r2SCAN+rVV10 with HSE06 band edges gives P63mc BeO(0001)A on P63/mmc MoS2(0001) a valence offset (film less substrate) of -1.86 eV and a conduction offset (film less substrate) of 6.29 eV.